TaGaSe4 [P2/c, monoclinic], cell parameters taken from InTaSe4
functional: GGA-PBEsol
remark: doubtful: differences from other cells or methods may come from unequal k-meshes, smearings or other settings
minimum optical phonon frequency ω_min at the Γ point (imaginary modes negative): -51.17 cm^-1

CuP3O9 [Cc, monoclinic]
functional: r²SCAN
hole mass 17° off the a-axis: 2.1 m_e
hole eff. mass (b direction): 5.3 m_e
hole effective mass at 17° from the normal to the ab plane: 6.9 m_e

In2Sr8P [C2/m, monoclinic]
functional: r²SCAN
In 5s orbital occupancy per atom: 1.7
occupied In 5s band centre relative to E_F: -5.06 eV
In 5p orbital occupancy per atom: 3.4
occupied In 5p band centre relative to E_F: -0.84 eV
P 3p orbital occupancy per atom: 5.0
occupied P 3p band centre relative to E_F: -2.18 eV

Si5Ge3SnC [Cm]
functional: r²SCAN
DOS within ~0.4 eV of E_F: 0.061 states/eV per atom
mixing energy relative to Si5Ge3Sn2 and Si5Ge3C2 in the Cm structure: 93.71 meV atom⁻¹